Computed values

Ga2AlAsTe3 [Cm], electrons / r2SCAN+SOC (remark: The undoped crystal's own electrons and holes change the coefficient by 10 μV/K or more up to 10¹⁸ per cm³ at 600 K and up to 10¹⁹ at 900 K, and the second set's often at heavier doping and lower temperature too. Those values hang on the gap, and on giving electrons and holes the same relaxation time. r2SCAN usually makes a gap too narrow. HSE06 gives these bands a gap of 0.75 eV) / absolute Seebeck coefficient S(T = 900 K) at doping level N = 1e+18 cm⁻³ -153 uV/K / absolute Seebeck coefficient S(T = 900 K) at doping level N = 1e+19 cm⁻³ -277 uV/K / absolute Seebeck coefficient S(T = 900 K) at doping level N = 1e+20 cm⁻³ -234 uV/K / absolute Seebeck coefficient S(T = 900 K) at doping level N = 1e+21 cm⁻³ -95 uV/K
magnesite (MgCO3) [R-3c], holes / HSE06+SOC / absolute Seebeck coefficient S(T = 900 K) at doping level N = 1e+18 cm⁻³ 905 uV/K / absolute Seebeck coefficient S(T = 900 K) at doping level N = 1e+19 cm⁻³ 707 uV/K / absolute Seebeck coefficient S(T = 900 K) at doping level N = 1e+20 cm⁻³ 508 uV/K / absolute Seebeck coefficient S(T = 900 K) at doping level N = 1e+21 cm⁻³ 309 uV/K
Hf2ZrNiPd3As4 [Pm], electrons / HSE06+SOC / absolute Seebeck coefficient S(T = 900 K) at doping level N = 1e+18 cm⁻³ -4 uV/K / absolute Seebeck coefficient S(T = 900 K) at doping level N = 1e+19 cm⁻³ -5 uV/K / absolute Seebeck coefficient S(T = 900 K) at doping level N = 1e+20 cm⁻³ -10 uV/K / absolute Seebeck coefficient S(T = 900 K) at doping level N = 1e+21 cm⁻³ -39 uV/K
Sr3Sc4O9 [R3], electrons / HSE06+SOC / absolute Seebeck coefficient S(T = 900 K) at doping level N = 1e+18 cm⁻³ -710 uV/K / absolute Seebeck coefficient S(T = 900 K) at doping level N = 1e+19 cm⁻³ -512 uV/K / absolute Seebeck coefficient S(T = 900 K) at doping level N = 1e+20 cm⁻³ -318 uV/K / absolute Seebeck coefficient S(T = 900 K) at doping level N = 1e+21 cm⁻³ -140 uV/K